With DFT (r2SCAN), we obtain for barium titanium trisulfide in #12 (on the lattice of BaHfS3) a lowest optical-branch frequency at the BZ center (negative for an imaginary mode) of -182.8 cm^-1.

Calculations on ZnPt₂In in #25 (+1% biaxial strain in the (010) plane) with MACE-MPA-0 (machine-learned potential) yield a lowest optical-branch frequency at the BZ center (negative for an imaginary mode) of 41.18 cm^-1.

Calculations on Y₃PtNi₂ in #123 with DFT-PBEsol yield a lowest optical-branch frequency at the BZ center (negative for an imaginary mode) of 57.78 cm^-1.

With rVV10, we obtain for Au₂GeTe₃ in #36 (on the lattice of Au2SiTe3) a lowest optical-branch frequency at the BZ center (negative for an imaginary mode) of 17.85 cm^-1.

With DFT (r2SCAN), we obtain for L12 Fe₃Pt (+3% biaxial strain in the (111) plane, other dimensions held) a lowest optical-branch frequency at the BZ center (negative for an imaginary mode) of 112.3 cm^-1.

With DFT-PBEsol, we obtain for Pt₄Ta₃Nb in #139 a lowest optical-branch frequency at the BZ center (negative for an imaginary mode) of 76.39 cm^-1.

Calculations on HfZrRh₄ in #216 with MACE-MPA-0 (machine-learned potential) yield a lowest optical-branch frequency at the BZ center (negative for an imaginary mode) of -61.03 cm^-1.

With DFT-PBEsol, we obtain for Cs2KZrOF5 in I4mm a lowest optical-branch frequency at the BZ center (negative for an imaginary mode) of -31.06 cm^-1.